Simulation summary

- LuFe$_4$B in P6/mmm, No. 191: r2SCAN with spin-orbit coupling, self-consistent magnetic anisotropy constant K (r²SCAN, self-consistent) -1.197 MJ/m³, E$_{MCA}$ per magnetic atom (self-consistent r2SCAN+SOC) -0.143 meV